Within DFT-r2SCAN, Ba₈RhAu₂Ga (Cmmm) is found to have a Fermi-level density of states of 0.82 per eV per atom. Within DFT-r2SCAN, BaMgNiGa₂ (P4/mmm) is found to have a calculated band gap of 0.00 eV. SrAu₂ZnGe (Imm2) was studied in DFT-r2SCAN, where its volume-normalised absorption cross-section of a small spherical particle in water over 400–700 nm equals 17 μm²/μm³ and its volume-normalised absorption cross-section of a small spherical particle in water over 700–1350 nm equals 5.2 μm²/μm³. Within DFT-r2SCAN, SrIn2Ga2 (I4/mmm) is found to have a Fermi-level DOS projected onto Sr 4d orbitals (per eV per Sr atom) of 0.13, a Fermi-level DOS projected onto In 5s orbitals (per eV per In atom) of 0.064, a Fermi-level DOS projected onto In 5p orbitals (per eV per In atom) of 0.12, a Fermi-level DOS projected onto Ga 4s orbitals (per eV per Ga atom) of 0.032 and a Fermi-level DOS projected onto Ga 4p orbitals (per eV per Ga atom) of 0.19. HgZnGeS4 (I-4) was studied in DFT-r2SCAN, where its energy above the convex hull equals 30 meV/atom, its cohesive energy per atom equals 3.01 eV/atom, its calculated density equals 4.92 g/cm³ and its ΔEf with SOC equals -0.497 eV/atom. Within DFT-r2SCAN, NaSc₂PaS₆ (R3) is found to have a nearest-neighbour bond length d(Sc–S) of 2.55 Å, a nearest-neighbour bond length d(Pa–S) of 2.64 Å and a nearest-neighbour bond length d(Na–S) of 2.78 Å. Within r2SCAN+U, Mn₅Si₃O₁₂ (I4₁/a) is found to have an energy above the convex hull of 40 meV/atom and a calculated density of 4.41 g/cm³. Y₂FeRh₄B₄ (Fmmm) was studied in DFT-r2SCAN, where its Vzz(Y) equals 8.39 ×10²¹ V/m², its quadrupole asymmetry parameter for yttrium equals 0.99, its Vzz(Fe) equals -2.75 ×10²¹ V/m², its quadrupole asymmetry parameter for iron equals 0.77, its Vzz(B) equals 0.83 ×10²¹ V/m² and its quadrupole asymmetry parameter for boron equals 0.95. Rb₂MgCdCl₆ (R-3m) was studied in r2SCAN + spin-orbit coupling, where its spin-splitting energy ΔE (VB) equals 0.00 meV, its valence-band spin-splitting constant equals 0.00 eV Å, its spin-orbit-induced spin splitting in the conduction band equals 0.00 meV and its spin-splitting strength α in the conduction band equals 0.00 eV Å. Within DFT-HSE06, Te substituting for Sb adjacent to a Sb monovacancy in cubic gallium antimonide (remark: the host may rearrange around Te_Sb–v_Sb(+2); Te_Sb–v_Sb(0) can rearrange into a lower defect; the host may rearrange around Te_Sb–v_Sb(0); Te_Sb–v_Sb can rearrange into a lower defect) is found to have a transition level ε(2+/0) measured from the VBM of 0.07 eV and a transition level ε(2+/0) measured down from the CBM of 0.68 eV. Ag₅Sn (C2) (-3% biaxial strain in the (100) plane) was studied in DFT-r2SCAN, where its lowest Γ-point phonon frequency excluding acoustic modes (imaginary reported as negative) equals 64.71 cm⁻¹. Within r2SCAN+rVV10, Rb2Tl3InCl6 (C2/m) is found to have an energy offset between the first and second valence bands of 1.02 eV. MgMnSe₂ (P4/mmm) was studied in MS-B86bl (remark: not the ground state), where its total magnetic moment per atom equals 1.25 μB/atom. Within r2SCAN+rVV10, K₅OBr₂Cl (Immm) is found to have an average Bader charge of K of 0.81 e, an average Bader charge of O of -1.51 e, an average Bader charge of Br of -0.84 e and an average Bader charge of Cl of -0.88 e. Within DFT (LDA), a neutral Te vacancy (site 2 of 2) in Ba4SeTe3 (Cmmm) (32-atom cell) (remark: doubtful: the moment doesn't fit the electron count, so bands are partly filled on this k-mesh) is found to have a total magnetization of the cell of 0.750 Bohr magnetons and a max. atomic spin moment ms of 0.009 Bohr magnetons. KEuCuH₄ (P2₁/m) was studied in r2SCAN shifted to the HSE06 gap, where its refractive index (589 nm, nearly ⊥ ab plane) equals 2.05, its index of refraction at 589 nm along a principal axis tilted 3° from a equals 2.38 and its refractive index along the b axis at 589 nm equals 2.39.